At the DFT (r2SCAN) level, MgMnNiRh (F-43m) shows a mean Bader charge (Mg) of 1.59 e, a mean Bader charge (Mn) of 0.58 e, a mean Bader charge (Ni) of -0.71 e and a mean Bader charge (Rh) of -1.46 e.

At the r2SCAN + spin-orbit coupling level, holes in trigonal AgPt2Se3 (P-3m1, no. 164) (remark: The undoped crystal's own electrons and holes change the coefficient by 10 μV/K or more up to 10¹⁹ per cm³ at 300 K, up to 10²⁰ at 600 K and up to 10²¹ at 900 K, and the second set's often at heavier doping and lower temperature too. Those values, of which some even have their sign reversed, hang on the gap, and on giving electrons and holes the same relaxation time. r2SCAN usually makes a gap too narrow. HSE06 gives these bands a gap of 0.55 eV) shows a Seebeck coefficient at 600 K (doping 1e+18 per cm³) of -226 μV/K, a Seebeck coefficient at 600 K (doping 1e+19 per cm³) of -190 μV/K, a Seebeck coefficient at 600 K (doping 1e+20 per cm³) of 199 μV/K and a Seebeck coefficient at 600 K (doping 1e+21 per cm³) of 156 μV/K.

At the DFT (PBEsol) level, tetragonal WCr2PtP (P4/mmm, no. 123) shows a volume of 15.1 Å³ per atom.

According to hybrid DFT (HSE06), tetragonal VCu4Ru4 (I4/mmm, no. 139) has a density of states within about 0.4 eV of the Fermi level of 0.611 states/eV per atom.

At the DFT (r2SCAN) level, rhombohedral AgMo6S8 (R-3, no. 148) shows a plasma frequency of 1.72 eV, a rms Fermi velocity of 2.03 ×10⁵ m/s, a resistivity times mean free path of 35.9 ×10⁻¹⁶ Ω m², a lowest plasma frequency of 1.60 eV, a highest plasma frequency of 1.94 eV and a resistivity times mean free path along best axis of 29.7 ×10⁻¹⁶ Ω m².

At the r2SCAN+rVV10 level, monoclinic Ag2MgP2S6 (C2/c, no. 15) shows an energy above hull of 0.0 meV/atom, a cohesive energy of 3.63 eV/atom and a density of 3.60 g/cm³.

According to DFT (r2SCAN), monoclinic AuSe2 (P2_1/m, no. 11) has an elastic constant (C44) of 19.6 GPa, an elastic constant (C55) of 8.3 GPa, an elastic constant (C66) of 17.3 GPa, an elastic constant (C15) of 1.6 GPa, an elastic constant (C25) of 0.2 GPa and an elastic constant (C35) of 3.9 GPa.

At the DFT (r2SCAN) level, orthorhombic YRh6Ga5 (Cmmm, no. 65) shows an elastic constant (C11) of 269 GPa, an elastic constant (C12) of 121 GPa, an elastic constant (C13) of 177 GPa, an elastic constant (C22) of 275 GPa, an elastic constant (C23) of 167 GPa and an elastic constant (C33) of 194 GPa.

At the hybrid DFT (HSE06) level, monoclinic Ba2SnTe3 (C2/c, no. 15) (-0.75% (001) biaxial strain) shows a volume of 40.2 Å³ per atom.

According to DFT (r2SCAN), tetragonal CaLa2Pd9 (P4/mmm, no. 123) has a mean Bader charge (Ca) of 1.34 e, a mean Bader charge (La) of 1.47 e and a mean Bader charge (Pd) of -0.48 e.

At the DFT (r2SCAN) level, monoclinic Zr5S2 (C2/c, no. 15) shows a resistivity times mean free path along worst axis of 47.7 ×10⁻¹⁶ Ω m².

According to r2SCAN+rVV10, KAu2PuBr8 (P-1) has a nearest neighbours (Au–Br) of 2.43 Å, a nearest neighbours (Pu–Br) of 2.71 Å and a nearest neighbours (K–Br) of 3.18 Å.

According to DFT (r2SCAN), rhombohedral NbNi (R-3m, no. 166) (remark: the magnetic order is undecided) has a largest atomic moment of 0.56 μB, a magnetisation of 0.11 T, a size of the spin polarisation at Fermi level of 5 % and a lead of parallel spins over the best other order of 0.0 meV per magnetic atom.

At the DFT (r2SCAN) level, orthorhombic ZrZn2Ge2 (Cmcm, no. 63) shows an electron phonon coupling lambda of 0.42, a three lowest branches share of lambda of 20 %, a superconducting temperature of 0.41 K, a superconducting temperature anisotropic of 0.44 K, a superconducting temperature by McMillan's formula of 0.49 K and a superconducting temperature by Allen and Dynes formula of 0.50 K.

According to DFT (r2SCAN), the (110) surface of CsH3P2O6 (P-1) (ending in H over O and, on the other side, ending in P over CsO) has a mean surface energy of 0.31 J/m², an empty surface states below conduction bottom of 2.18 eV and a mean tensile surface stress averaged over directions of 0.2 N/m.

According to MACE-MPA-0 (machine-learned potential), InAsO4 (Cmcm) (remark: without LO-TO splitting) has a top optical phonon of 833 cm⁻¹.